Simulation summary

compound & symmetry & system & theory & remark & result \\
\hline
LiAlAs2O7 & C2 & - & DFT (r2SCAN) & signs depend on the cell's orientation & ionic Pockels coefficient r61 -2.36 pm/V; ionic Pockels coefficient r63 2.26 pm/V; ionic Pockels coefficient r32 -0.44 pm/V; ionic Pockels coefficient r41 0.69 pm/V; ionic Pockels coefficient r12 -0.14 pm/V; ionic Pockels coefficient r43 0.27 pm/V \\
KN5 & Pnma & - & DFT (r2SCAN) & - & ΔH_f -0.01 eV atom⁻¹ \\
Ca5Ge3 & I4/mcm & wavelength: 225, thickness: 10 & DFT (r2SCAN) & - & spectral reflectance at 225 nm 39 %; Q_LSP (−ε′/ε″) at 225 nm 0.33; L* 76; CIE a* -8; CIE b* -3; chroma C* 9 \\
La8CoNiRh2 & Cmmm & - & DFT (r2SCAN) & - & occupation n_5d per La atom 2.1; occupied La 5d band center relative to the Fermi level -1.72 eV; occupation n_4f per La atom 0.2; occupied La 4f band center relative to the Fermi level -1.88 eV; occupation n_3d per Co atom 7.9; occupied Co 3d band center relative to the Fermi level -1.79 eV \\
Y3InSe6 & R3 & - & AMSET without the carriers' screening of phonons (r2SCAN's bands fitted to HSE06's, with spin-orbit coupling) & - & fraction of electron scattering due to polar phonons in the pure crystal at 600 K 98 %; AMSET n-type PF_best/PF_worst at 600 K and the optimal doping for the best axis 2.8; peak n-type thermoelectric power factor S²σ at 600 K along the most favorable axis, from AMSET 7.7 μW/(cm K²); σ (AMSET, n_e = 10¹⁹ cm⁻³, T = 600 K) 5 S/cm; μ_n from AMSET at 600 K and 10¹⁹ electrons/cm³ 3 cm²/Vs \\
CaRuRh2Ga4 & R-3m & - & DFT (r2SCAN) & - & occupation n_4d per Ru atom 7.6; occupied Ru 4d band center relative to the Fermi level -2.24 eV; occupation n_4d per Rh atom 8.4; occupied Rh 4d band center relative to the Fermi level -2.45 eV; occupation n_4s per Ga atom 1.1; occupied Ga 4s band center relative to the Fermi level -6.80 eV \\
Co8Ir & I4/mmm & - & DFT (r2SCAN) & - & net magnetic moment μ 1.78 μ_B/atom \\
CoPtZn2 & P4/mmm & - & DFT (r2SCAN) & - & CIE 1976 lightness 83; CIE a* -1; CIE b* 4; C* 4 \\
CaLaPd5Ge2 & P4/mmm & - & DFT (r2SCAN) & - & real part of the relative permittivity at 633 nm 0.36; ε″(633 nm) 19 \\
BaLaAuSe3 & Cmcm & - & r2SCAN+rVV10 & - & volume per atom 28.2 A^3/atom \\
Ra3Sc4O9 & R-3m & - & DFT (r2SCAN) & - & occupation n_3d per Sc atom 1.3; band center ε_3d − E_VBM of occupied Sc states -2.07 eV; occupation n_2p per O atom 5.1; band center ε_2p − E_VBM of occupied O states -1.51 eV \\
YRhCuAu & Pmmm & - & DFT (r2SCAN) & - & ħω_p 3.45 eV; root-mean-square Fermi velocity 8.30 ×10⁵ m/s; electrical resistivity times electron MFP 35.9 ×10⁻¹⁶ Ω m²; smallest principal plasma frequency 3.32 eV; ω_p,max 3.55 eV; figure of merit ρλ along the optimal transport axis 33.9 ×10⁻¹⁶ Ω m² \\
Ba4Zr3TiO12 & P4/mmm & - & DFT (r2SCAN) & - & bulk elastic modulus 166 GPa \\
Hf3Cu2 & I4/mmm & - & DFT (r2SCAN) & - & reflectance at a wavelength of 450 nm 51 %; reflectance at a wavelength of 550 nm 53 %; reflectance at a wavelength of 633 nm 57 %; reflectance at a wavelength of 650 nm 56 % \\
Ge2SeS & R3m & - & r2SCAN with spin–orbit coupling & The undoped crystal's own electrons and holes change the coefficient by 10 μV/K or more up to 10¹⁹ per cm³ at 600 K and up to 10²⁰ at 900 K, and the second set's often at heavier doping and lower temperature too. Those values, of which some even have their sign reversed, hang on the gap, and on giving electrons and holes the same relaxation time. r2SCAN usually makes a gap too narrow. HSE06 gives these bands a gap of 0.64 eV & undoped Seebeck coefficient at 600 K in the density-of-states scattering model 90 μV K⁻¹; undoped Seebeck coefficient at 900 K in the density-of-states scattering model 88 μV K⁻¹ \\
Tb2Tl & Pmmn & - & DFT (r2SCAN) & - & absorptive part ε_2 of the interband dielectric function averaged from 800 to 2500 nm 31 \\
HfTa8Nb2 & C2/m & - & DFT (r2SCAN) & - & N(E_F) 1.34 per eV per atom \\
Sr3Mg3Ag8 & Immm & - & DFT (r2SCAN) & - & real part of the relative permittivity at 633 nm -16; ε″(633 nm) 9.4 \\
C32H28Cl2CuN4O2 & P-1 & - & r2SCAN+rVV10 & - & DOS effective mass m_d* of the conduction band 7.9 m0; CB effective density of states at 300 K 5.5e+20 per cm³; separation between the lowest conduction band and the next one of the same spin 0.00 eV; energy of the opposite-spin conduction band minimum above the CBM 0.00 eV; hole effective mass m_p* 22 m0; hole DOS effective mass 8.7 m0 \\
MgCuGa & P-62m & - & DFT (r2SCAN) & - & reflectance at a wavelength of 450 nm 74 %; reflectance at a wavelength of 550 nm 68 %; reflectance at a wavelength of 633 nm 62 %; reflectance at a wavelength of 650 nm 63 % \\
Ca3TeO6 & R-3 & - & DFT-PBEsol & - & electron effective mass m* 0.52 m0 \\
Ba5ScSe6 & C2/m & - & r2SCAN+rVV10 & - & volume per atom 32.6 A^3/atom \\
WMo & Fd-3m & dilute Sn solute & DFT (r2SCAN) & it replaces W & enthalpy of dissolution per solute atom at saturation 1.25 eV; ΔV on adding the solute 3.6 Å³ per solute atom; strongest solute–vacancy binding energy among neighboring sites 0.87 eV \\
YSeF & P21/m & S dopant on a F site, Wyckoff position 2e at (1.02, 0.25, 0.55) & r2SCAN with HSE06 band edges & - & ZPL (e⁻ capture at q = 0) 2.19 eV; reorganisation energy λ for electron capture by a centre of charge 0 1.06 eV; average phonon energy for electron capture in charge state 0 31 meV; lower-bound estimate of the Huang–Rhys parameter S for electron trapping in charge state 0 34.5; classical ΔE_b for nonradiative electron capture at charge 0 0.30 eV; luminescence band maximum for radiative capture of an electron by the defect with charge 0 1.13 eV \\